Computed values

cubic TaN(100)/orthorhombic Tl2BeF4(001) was studied in r²SCAN+rVV10, where its shortest distance across equals 2.13 Å and its interface dipole equals 0.09 eV.
Within r²SCAN+rVV10, SiO2(101) (I-42d)/rhombohedral RbNdS2(0001) is found to have a shortest distance across of 2.76 Å.
bcc Nb(100)/rhombohedral CaMgC2O6(10-14) was studied in r²SCAN+rVV10, where its shortest distance across equals 2.13 Å and its interface dipole equals 0.86 eV.
hexagonal BaAg5(10-10)/tetragonal CuBSe2(110) was studied in r²SCAN+rVV10, where its shortest distance across equals 2.27 Å and its interface dipole equals -1.56 eV.
Im-3m Nb(110) on Pnma GdScO3(001) was studied in r²SCAN+rVV10, where its shortest distance across equals 2.23 Å and its interface dipole equals 2.51 eV.
Within r²SCAN+rVV10, face-centered cubic Ag(110)/tetragonal Ga2AsP(100) [zincblende (110)] is found to have a shortest distance across of 2.46 Å and an interface dipole of -0.514 eV.
hexagonal AuSn(10-11)/rock-salt MgO(100) was studied in r²SCAN+rVV10, where its shortest distance across equals 2.43 Å.
Within r²SCAN+rVV10, Fm-3m Au(111) on P-3m1 MgI2(0001), fit 2 is found to have a shortest distance across of 3.35 Å and an interface dipole of 0.887 eV.
hexagonal Tc(10-10)/rhombohedral KNdS2(10-14) was studied in r²SCAN+rVV10, where its shortest distance across equals 2.38 Å and its interface dipole equals 1.74 eV.
tetragonal MoO2(100)/cubic ZrB12(110) was studied in r²SCAN+rVV10, where its shortest distance across equals 1.38 Å and its contact potential equals 1.31 eV.
hexagonal AlB2(0001)/monoclinic Ga4GeO8(20-1) was studied in r²SCAN+rVV10, where its shortest distance across equals 1.82 Å and its interface dipole equals -0.97 eV.
hexagonal TaSi2(10-10)/cubic SrSe(100) was studied in r²SCAN+rVV10, where its shortest distance across equals 2.64 Å and its interface dipole equals 1.18 eV.
Within r²SCAN+rVV10, orthorhombic CrSBr(001)/orthorhombic Si2N2O(100), fit 2 is found to have a shortest distance across of 2.43 Å.
Within r²SCAN+rVV10, delafossite PtCoO2(0001)/hexagonal AlN(11-20) is found to have a shortest distance across of 2.09 Å and an interface dipole of 0.21 eV.
Within r²SCAN+rVV10, tetragonal TiAl(101)/SnSe(100) (Pnma) is found to have a shortest distance across of 2.43 Å and an interface dipole of 0.128 eV.
Within r²SCAN+rVV10, L12 CuAu3(111)/rhombohedral ZnGeO3(0001) is found to have a shortest distance across of 2.68 Å and an interface dipole of 0.15 eV.